| Formula | Symmetry | Theory | Remark | Result |
|---|---|---|---|---|
| HfSnPtSe₆ | Cm, no. 8 | MACE-MPA-0+D3(BJ) (machine-learned potential) | - | conventional cell volume 426.6 Å³; number of atoms in the cell 18 |
| FeCo₂Pd₂Pt | Cmmm, no. 65 | r2SCAN | - | unit cell volume 162.0 Å³; number of atoms in the cell 12; volume per atom 13.50 Å³ |
| Li₂Mg₅Ni₃O₁₀ | C2/m, no. 12 | r2SCAN | - | conventional cell volume 354.4 Å³; number of formula units Z 2 |
| HfZrCN | P2/m, no. 10 | PBEsol | - | cell volume 96.47 Å³; number of formula units Z 2 |
| Ag₂ZnGa₈ | C2/m, no. 12 | r2SCAN | - | unit cell volume 412.7 Å³; number of formula units Z 2; volume per atom 18.76 Å³ |
| MoN | P6̄2m, no. 189 | SOGGA | - | unit cell volume 63.06 Å³; number of atoms in the cell 6 |
| GeTe | P6₃/mmc, no. 194 | PBEsol | - | unit cell volume (4 atoms) 104.1 Å³ |
| W2S3Se | Cm | PET-OMat-S+D3(BJ) (machine-learned potential) | - | unit-cell volume (24 atoms) 437.1 Å³; volume per atom 18.21 Å³ |
| SrAlSiH | P3m1, no. 156 | PBE+D3 | - | unit cell volume 75.12 Å³; number of formula units Z 1; volume per atom 18.78 Å³ |
| YWN₃ | Pmc2₁, no. 26 | r2SCAN | - | cell volume V (Z = 2) 129.5 Å³ |
| AlCu5 | P2/m | vdW-DF2 | - | unit cell volume 80.93 Å³; number of atoms in the cell 6 |
| Na₂Th(PO₄)₂ | C2/c, no. 15 | r2SCAN | - | cell volume V 1299 Å³; number of atoms in the cell 104 |
| KNO3 | R32 | MS-B86bl | - | cell volume V (hexagonal axes) 293.8 Å³; number of formula units Z 3 |
| Gd6Te2S7 | P-31m | r²SCAN+D3 | - | unit-cell volume 387.0 Å³; number of formula units Z 1; volume per atom 25.80 Å³ |
| Sn₄As | I4/mmm, no. 139 | PBE+rVV10L | - | unit cell volume (Z = 2) 254.6 Å³; volume per atom 25.46 Å³ |
| Hg₂Cd₅S₇ | I4̄m2, no. 119 | r2SCAN | - | conventional cell volume 716.0 Å³; number of atoms in the cell 28 |
| RbCeTe₂ | R3̄m, no. 166 | r²SCAN+rVV10 | - | cell volume (hexagonal axes, 12 atoms) 476.9 Å³; volume per atom 39.74 Å³ |
| Ni₃Be₂ | I4/mmm, no. 139 | r2SCAN | - | unit cell volume (10 atoms) 90.00 Å³ |
| Ti3Sn | Pmmn | PBEsol | - | cell volume 138.8 Å³; number of formula units Z 2; volume per atom 17.35 Å³ |
| C₁₆H₁₀Fe₂N₂O₅S | P1̄, no. 2 | r²SCAN+rVV10 | - | unit cell volume (72 atoms) 820.8 Å³ |
| Ti₂HfCN₂ | P3m1, no. 156 | MACE-MPA-0 (machine-learned potential) | - | conventional cell volume 63.33 Å³; number of formula units Z 1 |
| Li2HfP2 | P-3m1 | PBEsol | - | unit cell volume 81.43 Å³; number of formula units Z 1 |
| Ba₃Ga₃Si₂VO₁₄ | P321, no. 150 | LDA | - | cell volume 308.4 Å³; number of atoms in the cell 23 |
| BaSrNi2Ru2Ge4 | C222 | PBEsol | - | unit cell volume (20 atoms) 379.0 Å³; volume per atom 18.95 Å³ |
| TiNb₂Si₆ | C222, no. 21 | LDA | - | unit cell volume (18 atoms) 251.6 Å³ |
| Cu₁₀Au₂In₃Bi | Pmmm, no. 47 | MACE-MPA-0 (machine-learned potential) | - | volume of the unit cell 251.0 Å³; number of atoms in the cell 16; volume per atom 15.68 Å³ |
| Ta2Nb3P5 | Immm | MACE-MPA-0 (machine-learned potential) | - | conventional cell volume 319.3 Å³; number of formula units Z 2 |
| CsCl-type RuAl | - | PBEsol | - | cell volume (Z = 1) 26.36 Å³ |
| Ca2V3O8 | C2/m | r²SCAN+U | - | volume of the conventional unit cell 313.0 Å³; number of formula units Z 2; volume per atom 12.04 Å³ |
| Cu₃S | Cmcm, no. 63 | BEEF-vdW | doubtful: it relaxed to a cell whose proportions differ from the given one's by over 8% | unit cell volume (16 atoms) 229.0 Å³; volume per atom 14.31 Å³ |
| Sr₇CuTi₆Ir₂O₂₄ | Cm, no. 8 | r2SCAN | - | cell volume 955.2 Å³; number of formula units Z 2; volume per atom 11.94 Å³ |
| ZnCoSe₂ | P4̄m2, no. 115 | r²SCAN+rVV10 | - | unit cell volume 173.3 Å³; number of formula units Z 2; volume per atom 21.66 Å³ |